First-principles data

| compound | space group | system | functional | remark | result |
|---|---|---|---|---|---|
| aluminum nitride | - | S_N-N_i pair | DFT-r2SCAN | - | ε(+1/0) − E_v 0.98 eV |
| V2ZrCaO8 | I-4m2 | H_i center | DFT-HSE06 | further charges may be stable | ε(+1/0) − E_v 3.12 eV; donor ionization energy (+1/0) 0.86 eV |
| RuSbS | P21/c | Ru vacancy | r2SCAN with HSE06 band edges | further charges may be stable | acceptor ionization energy (0/-1) 0.89 eV; E_c − ε(0/-1) 0.65 eV; ε(-1/-2) − E_v 1.00 eV; E_c − ε(-1/-2) 0.54 eV |
| β-silicon nitride | - | P_N center, Wyckoff site 6h, x = 0.33, y = 0.3, z = 0.25 | r2SCAN with HSE06 band edges | further charges may be stable | ε(+2/+1) − E_v 0.03 eV; E_c − ε(+2/+1) 5.74 eV; ε(+1/0) − E_v 0.95 eV; donor ionization energy (+1/0) 4.81 eV; ε(0/-2) − E_v 5.09 eV; E_c − ε(0/-2) 0.68 eV |
| PbAs2O6 | P-31m | N_O center | DFT-HSE06 | - | ε(+1/0) − E_v 0.12 eV; donor ionization energy (+1/0) 3.74 eV; acceptor ionization energy (0/-1) 1.15 eV; E_c − ε(0/-1) 2.71 eV |
| RhTe6I3 | R-3c | H_i center | r2SCAN+rVV10 with HSE06 band edges | - | ε(+1/0) − E_v 1.02 eV; donor ionization energy (+1/0) 0.41 eV; acceptor ionization energy (0/-1) 1.02 eV; E_c − ε(0/-1) 0.41 eV |
| calcium thiogallate | Fddd | Ga_Ca center, on the 8a site, fractional coordinates 0.12, 0.12, 0.12 | DFT-HSE06 | - | ε(+1/0) − E_v 1.45 eV; donor ionization energy (+1/0) 2.50 eV; acceptor ionization energy (0/-1) 1.46 eV; E_c − ε(0/-1) 2.49 eV |
| scheelite-type calcium tungstate | - | Vac_O center | DD-RSH-CAM | further charges may be stable | ε(+2/+1) − E_v 3.35 eV; E_c − ε(+2/+1) 3.99 eV; ε(+1/0) − E_v 4.60 eV; donor ionization energy (+1/0) 2.74 eV |
| gallium arsenide | - | O_As-Si_Ga pair | DFT-r2SCAN | - | ε(+2/0) − E_v 0.36 eV |
| Ag2Ta4O11 | R-3c | Ta on Ag's site | DFT-HSE06 | - | ε(+4/+3) − E_v 3.40 eV; E_c − ε(+4/+3) 0.73 eV; ε(+3/+2) − E_v 4.07 eV; E_c − ε(+3/+2) 0.06 eV |
| CuLaS2 | P2_1/c | N_S center, 4e site (0.09, 0.73, 0.5) | DFT-HSE06 | - | ε(+1/-1) − E_v 0.44 eV; E_c − ε(+1/-1) 1.75 eV |
| V2Te2O9 | P2_1/c | Si_V center, 4e site (0.29, 0.54, 0.26) | DFT-HSE06 | - | acceptor ionization energy (0/-1) 0.97 eV; E_c − ε(0/-1) 2.26 eV |
| Cu2BiLaO2S2 | P4mm | Vac_O center | DFT-HSE06 | further charges may be stable | ε(+2/0) − E_v 0.76 eV; E_c − ε(+2/0) 0.66 eV |
| hafnon (hafnium silicate) | - | Al_Si-Y_Hf pair | PBE0 | - | ε(-1/-2) − E_v 1.61 eV |
| NbDySr2O6 | P2_1/c | H_i center | DFT-HSE06 | 4f levels left out | ε(+1/-1) − E_v 4.21 eV; E_c − ε(+1/-1) 0.66 eV |
| Zn3Te2Se | Cc | F_Te center, on the 4a site, fractional coordinates 0.38, 0.08, 0.14 | r2SCAN+rVV10 with HSE06 band edges | - | ε(+1/-1) − E_v 1.35 eV; E_c − ε(+1/-1) 0.88 eV |
| Ag3P11 | Cm | Se_P center, on the 2a site, fractional coordinates 0.81, 0, 0.04 | r2SCAN with HSE06 band edges | - | ε(+1/0) − E_v 0.91 eV; donor ionization energy (+1/0) 0.53 eV; acceptor ionization energy (0/-1) 1.04 eV; E_c − ε(0/-1) 0.41 eV |
| cubic scandium oxide | Ia-3 | F_O-Vac_Sc pair | DFT-HSE06 | at or just beyond a band edge in HSE06 | ε(-2/-4) − E_v 5.96 eV; E_c − ε(-2/-4) -0.26 eV |
| BeCu2SiS4 | I-42m | Vac_S center | r2SCAN with HSE06 band edges | - | ε(+2/0) − E_v 0.07 eV; E_c − ε(+2/0) 2.64 eV; acceptor ionization energy (0/-1) 1.76 eV; E_c − ε(0/-1) 0.95 eV; ε(-1/-2) − E_v 2.08 eV; E_c − ε(-1/-2) 0.63 eV |
| sinoite (disilicon dinitride oxide) | - | O_N-Vac_Si pair | DFT-r2SCAN | O_N–v_Si(-3) may not be converged; O_N–v_Si can rearrange into a lower defect | ε(-2/-3) − E_v 2.80 eV |
| NaDySe2 | R-3m | Dy on Na's site | DFT-HSE06 | further charges may be stable; 4f levels left out | ε(+2/+1) − E_v 2.46 eV; E_c − ε(+2/+1) 0.16 eV; ε(+1/0) − E_v 2.58 eV; donor ionization energy (+1/0) 0.04 eV |
| AgLaOTe | P4/nmm | Vac_O center | r2SCAN with HSE06 band edges | further charges may be stable | ε(+2/+1) − E_v 0.62 eV; E_c − ε(+2/+1) 1.78 eV; ε(+1/0) − E_v 1.59 eV; donor ionization energy (+1/0) 0.81 eV |
| AgHg2GaS4 | I-42m | Sr on Ag's site | r2SCAN with HSE06 band edges | - | ε(+1/0) − E_v 1.18 eV; donor ionization energy (+1/0) 0.01 eV |
| Ca4GeP4 | P4_2/nmc | Vac_P center | DD-RSH-CAM | further charges may be stable | ε(+2/+1) − E_v 0.12 eV; E_c − ε(+2/+1) 0.85 eV |